Computed values

Sc2Ir5SiB2 [P4/mbm] by r²SCAN → first-neighbor distance r(Ir–B) 2.22 Å, first-neighbor distance r(Ir–Si) 2.58 Å, first-neighbor distance r(Sc–B) 2.61 Å
F-43m InP(100) on F-43m CuBr(100), fit 2 by r2SCAN+rVV10 (remark: not checked against measurements) → valence band step from CuBr to InP -0.97 eV, conduction band step from CuBr to InP -0.78 eV
ScRh3Sn2 [P-3m1], 119Sn Mössbauer spectrum by r²SCAN → Sn Mössbauer shift δ (w.r.t. CaSnO3 or SnO2) 1.36 mm/s, tin quadrupole splitting Δ -0.53 mm/s, Vzz(Sn) 6.34 ×10²¹ V/m², EFG asymmetry (Sn) 0.00
hexagonal AlCuMn4C2 [P-6m2] by r²SCAN → orbital-resolved DOS at EF for Mn 3d (eV⁻¹ per Mn atom) 0.34, orbital-resolved DOS at EF for Cu 3d (eV⁻¹ per Cu atom) 0.092, orbital-resolved DOS at EF for Al 3p (eV⁻¹ per Al atom) 0.099, orbital-resolved DOS at EF for C 2p (eV⁻¹ per C atom) 0.036
monoclinic Pr2(HPO3)3·H2O [P21/c], Pr_{i} by HSE (remark: 4f levels left out) → charge-state transition level (2+/3+) referenced to the VBM 4.10 eV, charge-state transition level (2+/3+) under the CBM 3.32 eV, charge-state transition level (+/2+) referenced to the VBM 4.92 eV, charge-state transition level (+/2+) under the CBM 2.51 eV, charge-state transition level (0/+) referenced to the VBM 5.15 eV, donor ionization energy (0/+) 2.27 eV
orthorhombic Gd2O5C [Cmcm] by r²SCAN → shear modulus G 53.8 GPa, E 142 GPa, Poisson ratio 0.32, density 6.67 g/cm^3, bulk modulus 132 GPa, universal elastic anisotropy index 0.79
Mn3Ge [Pm-3n], (211) surface by r²SCAN → surface energy σ 1.10 J/m^2
triclinic Nb2CoBaO8 [P-1] by r2SCAN+U shifted to the HSE06 gap → refractive index extrapolated to infinite wavelength 2.13, high-frequency dielectric constant ε∞ 4.56, refractive index n (λ = 589 nm) 2.25, optical anisotropy Δn in the long-wavelength limit 0.210, birefringence at 589 nm 0.281, Vd 11
trigonal AgLaCaF6 [P3], hole transport by HSE06 with spin–orbit coupling (remark: The holes are so heavy that they may hop rather than move in bands, which the calculation assumes) → maximum power factor divided by relaxation time at 300 K 3.8 ×10¹⁰ W/(m K² s), maximum power factor divided by relaxation time at 600 K 3.0 ×10¹⁰ W/(m K² s), maximum power factor divided by relaxation time at 900 K 2.5 ×10¹⁰ W/(m K² s)
LaMgGa3 [I-4m2] by r²SCAN → L* (CIELAB colour) 80, CIE 1976 a* coordinate 0.00, colour coordinate b* -1, C* (CIELAB color) 1
PdPtIn [C2/m] by r²SCAN (remark: metallic, and in good metals electrons carry most of the heat) → electronic thermal conductivity LσT at 300 K (Wiedemann–Franz) 94 W m⁻¹ K⁻¹, K/G 3.22, longitudinal sound velocity 4.15 km/s, S-wave velocity VS 1.94 km/s, average acoustic velocity 2.19 km/s, Debye temp. 256 K, lower limit of lattice thermal conductivity 0.69 W m⁻¹ K⁻¹
amorphous Zr76Ta24 oxide by r2SCAN+rVV10 (remark: a learned potential made the glass) → density 6.203 g/cm^3, E 122.856 GPa, average cation coordination 6.401, mean bond length 2.100 Å, energy of formation -3.493 eV atom⁻¹
SrS(100) [Fm-3m] deposited on NaBr(100) [Fm-3m] by r2SCAN+rVV10 with HSE06 band edges → valence band step from NaBr to SrS 1.58 eV, conduction band step from NaBr to SrS -0.342 eV
rhombohedral Ga2SrAs2O7 [R32] by r²SCAN → theoretical band-gap energy 4.50 eV
hexagonal Bi3Y10Te3 [P-62m] by r2SCAN+rVV10 → orbital-resolved DOS at EF for Y 4d (eV⁻¹ per Y atom) 0.62, orbital-resolved DOS at EF for Bi 6s (eV⁻¹ per Bi atom) 0.004, orbital-resolved DOS at EF for Bi 6p (eV⁻¹ per Bi atom) 0.071, orbital-resolved DOS at EF for Te 5s (eV⁻¹ per Te atom) 0.005, orbital-resolved DOS at EF for Te 5p (eV⁻¹ per Te atom) 0.061
YPuCl6 [C2] by r2SCAN+rVV10 shifted to the HSE06 gap → refractive index extrapolated to infinite wavelength 1.69, high-frequency dielectric constant ε∞ 2.85, refractive index n (λ = 589 nm) 1.71, optical anisotropy Δn in the long-wavelength limit 0.051, birefringence at 589 nm 0.055, Vd 47
tetragonal Al5Pd [I4/mcm] by r²SCAN → bulk modulus B 102 GPa
ScRhIrSi2 [I-4m2] by r²SCAN → orbital-resolved DOS at EF for Sc 3d (eV⁻¹ per Sc atom) 0.76, orbital-resolved DOS at EF for Rh 4d (eV⁻¹ per Rh atom) 0.30, orbital-resolved DOS at EF for Ir 5d (eV⁻¹ per Ir atom) 0.31, orbital-resolved DOS at EF for Si 3p (eV⁻¹ per Si atom) 0.19
hexagonal FeCrB4 [P6/mmm] by GGA-PBEsol → bulk modulus B 273 GPa
rhombohedral TiAl2MgO6 [R3], V_{Mg} by r2SCAN with HSE06 band edges → ZPL position for electron capture by a center of charge -1 3.30 eV, reorganisation energy λ for electron capture by a centre of charge -1 1.32 eV, average phonon energy for electron capture in charge state -1 73 meV, Huang–Rhys factor (lower bound) for electron capture in the -1 charge state 17.9, classical electron capture barrier for charge state -1 0.75 eV, Eem (radiative e⁻ capture, initial charge -1) 1.99 eV
orthorhombic Co3ZnF8 [C222] by r2SCAN+U → vibrational contribution to the free energy at 50 K 49 meV/atom, vibrational contribution to the free energy at 100 K 47 meV/atom, vibrational contribution to the free energy at 200 K 35 meV/atom, vibrational contribution to the free energy at 298 K 14 meV/atom, vibrational contribution to the free energy at 600 K -89 meV/atom, vibrational contribution to the free energy at 1000 K -284 meV/atom
orthorhombic CuPtZrHf [Amm2] by r²SCAN → bare intraband plasma frequency ħω_p 3.29 eV, smallest principal Drude plasma energy ħω_p 2.65 eV, first (lowest) plasmon energy 14.51 eV, plasmonic figure of merit −ε′/ε″ at 633 nm 0.23, total solar absorptance of an opaque surface 42 %, visible light transmission (VLT) through a 10 nm film 28 %
triclinic C13H14ClN3O3Pt [P-1] by r2SCAN+rVV10 → number of 2p electrons per nitrogen atom in filled states 3.2, normalized first moment of the occupied N 2p projected density of states about the VBM -6.54 eV, number of 1s electrons per hydrogen atom in filled states 0.6, normalized first moment of the occupied H 1s projected density of states about the VBM -6.76 eV, number of 5d electrons per platinum atom in filled states 8.4, normalized first moment of the occupied Pt 5d projected density of states about the VBM -2.63 eV
monoclinic SnCu2Pd6 [C2/m] by r²SCAN → bare plasma frequency ωpl 4.30 eV, Fermi velocity vF (rms) 5.13 ×10⁵ m/s, ρ·λ 15.3 ×10⁻¹⁶ Ω m², smallest principal plasma frequency 3.67 eV, largest principal value of ωp 5.16 eV, ρ0λ along the best axis 11.0 ×10⁻¹⁶ Ω m²